Computed values

| compound | space group | theory | remark | result | expt. |
|---|---|---|---|---|---|
| triclinic C10H8FNO2S | P-1, No. 2 | r2SCAN+rVV10 | - | E_above_hull 372 meV per atom; cohesive energy 4.95 eV/atom; ρ 1.62 g/cm³ | - |
| monoclinic K2NbBr6 (potassium hexabromoniobate(IV)) | P21/c, No. 14 | r2SCAN+rVV10 | - | E_above_hull 0.0 meV per atom; cohesive energy 3.44 eV/atom; ρ 3.84 g/cm³ | - |
| monoclinic NaH2Cl3 | P21/m, No. 11 | r2SCAN+rVV10 | - | E_above_hull 31 meV per atom; cohesive energy 2.73 eV/atom; ρ 1.81 g/cm³ | - |
| orthorhombic CsCuNiF5 | Imma, No. 74 | r2SCAN+U | - | E_above_hull 6 meV per atom; ρ 4.69 g/cm³ | - |
| cubic SrIrF6 | Fm-3m, No. 225 | r2SCAN | - | E_above_hull 47 meV per atom; cohesive energy 4.41 eV/atom; ρ 4.00 g/cm³; ΔHf (incl. SOC) -2.666 eV/atom | - |
| tetragonal Sr8P5Cl | I-4, No. 82 | r2SCAN+rVV10 | - | E_above_hull 0.0 meV per atom; cohesive energy 3.98 eV/atom; ρ 3.76 g/cm³ | - |
| Rb2CuF4 | Cmce | r2SCAN | - | E_above_hull 0.0 meV per atom; cohesive energy 3.82 eV/atom; ρ 4.32 g/cm³ | - |
| monoclinic ZnAl2SiO6 | C2/c, No. 15 | r2SCAN | - | E_above_hull 102 meV per atom; cohesive energy 5.87 eV/atom; ρ 2.78 g/cm³ | - |
| triclinic CeGaSn2Cl8 | P-1, No. 2 | r2SCAN+U | - | E_above_hull 93 meV per atom; ρ 3.21 g/cm³ | - |
| cubic Na6VO5Br | F-43m, No. 216 | r2SCAN | - | E_above_hull 5 meV per atom; cohesive energy 4.09 eV/atom; ρ 2.66 g/cm³ | - |
| tetragonal Rb2LaReN4 | I-4, No. 82 | r2SCAN | - | E_above_hull 0.0 meV per atom; cohesive energy 4.76 eV/atom; ρ 5.34 g/cm³; ΔHf (incl. SOC) -0.740 eV/atom | - |
| monoclinic La2CuPtO6 | P21/m, No. 11 | r2SCAN | - | E_above_hull 0.0 meV per atom; cohesive energy 5.72 eV/atom; ρ 8.36 g/cm³; ΔHf (incl. SOC) -2.277 eV/atom | - |
| monoclinic CeUBr2Cl4 | Pm, No. 6 | r2SCAN+U | - | E_above_hull 0.0 meV per atom; ρ 5.06 g/cm³ | - |
| orthorhombic Zn2NBr | Pna21, No. 33 | r2SCAN | - | E_above_hull 0.0 meV per atom; cohesive energy 2.78 eV/atom; ρ 5.17 g/cm³ | - |
| monoclinic C5H4Br2S4 | P21/c, No. 14 | r2SCAN+rVV10 | - | E_above_hull 208 meV per atom; cohesive energy 4.12 eV/atom; ρ 2.38 g/cm³ | - |
| AlVO4 | C2221 | r2SCAN | - | E_above_hull 40 meV per atom; cohesive energy 6.09 eV/atom; ρ 1.89 g/cm³ | - |
| Li2B3O4F3 | P212121 | r2SCAN | - | E_above_hull 0.0 meV per atom; cohesive energy 5.81 eV/atom; ρ 2.13 g/cm³ | - |
| orthorhombic SnS (tin monosulfide) | Cmcm, No. 63 | r2SCAN+rVV10 | - | E_above_hull 112 meV per atom; cohesive energy 3.68 eV/atom; ρ 4.17 g/cm³; ΔHf (incl. SOC) -0.401 eV/atom | SnS (Pnma): cohesive energy = 682 kJ/mol, or 3.53 eV per atom (heats of formation), formation enthalpy = -100 kJ/mol, or -0.5182 eV/atom (298 K); SnS (herzenbergite, Pnma): density = 5.22 g/cm³ |
| Rb4Ru2OCl10 | I4/mmm | r2SCAN+rVV10 | - | E_above_hull 7 meV per atom; cohesive energy 3.55 eV/atom; ρ 3.37 g/cm³ | - |
| triclinic CuMn2(AsO4)2 | P-1, No. 2 | r2SCAN+U | - | E_above_hull 0.0 meV per atom; ρ 4.53 g/cm³ | - |
| triclinic C14H11Br2Cu2N5 | P-1, No. 2 | r2SCAN+rVV10 | - | E_above_hull 202 meV per atom; cohesive energy 5.03 eV/atom; ρ 2.44 g/cm³ | - |
| monoclinic CsRbRuO4 | P21/m, No. 11 | r2SCAN | - | E_above_hull 19 meV per atom; cohesive energy 4.20 eV/atom; ρ 4.32 g/cm³ | - |
| trigonal Mg2Ga2Se4S | P-3m1, No. 164 | r2SCAN+rVV10 | - | E_above_hull 21 meV per atom; cohesive energy 3.70 eV/atom; ρ 4.40 g/cm³ | - |
| monoclinic KTl2CrCl6 | P21/c, No. 14 | r2SCAN+U+rVV10 | - | E_above_hull 23 meV per atom; ρ 4.32 g/cm³; ΔHf (incl. SOC) -1.455 eV/atom | - |
| hexagonal Lu3Co11B4 | P6/mmm, No. 191 | r2SCAN | - | E_above_hull 31 meV per atom; cohesive energy 5.30 eV/atom; ρ 9.78 g/cm³ | - |
| triclinic C6H16N2O7P2Zn | P-1, No. 2 | r2SCAN+rVV10 | - | E_above_hull 131 meV per atom; cohesive energy 4.36 eV/atom; ρ 2.10 g/cm³ | - |
| CaZnCoF6 | P-31c | r2SCAN+U | - | E_above_hull 22 meV per atom; ρ 3.95 g/cm³ | - |
| trigonal NaOsTeO6 | P312, No. 149 | r2SCAN | - | E_above_hull 0.0 meV per atom; cohesive energy 4.44 eV/atom; ρ 6.12 g/cm³; ΔHf (incl. SOC) -1.264 eV/atom | - |
| C9H6Cl4N4O2 | P-1 | r2SCAN+rVV10 | - | E_above_hull 193 meV per atom; cohesive energy 4.81 eV/atom; ρ 1.92 g/cm³ | - |
| monoclinic TiTeSe4 | C2/m, No. 12 | r2SCAN+rVV10 | - | E_above_hull 28 meV per atom; cohesive energy 3.67 eV/atom; ρ 5.40 g/cm³; ΔHf (incl. SOC) -0.624 eV/atom | - |
| triclinic As2Te2S | P-1, No. 2 | r2SCAN+rVV10 | - | E_above_hull 59 meV per atom; cohesive energy 2.85 eV/atom; ρ 4.91 g/cm³; ΔHf (incl. SOC) -0.009 eV/atom | - |
| Rb3Dy3HfSe8 | R-3m | r2SCAN+rVV10 | 4f levels left out | E_above_hull 6 meV per atom; ρ 5.56 g/cm³; ΔHf (incl. SOC) -1.929 eV/atom | - |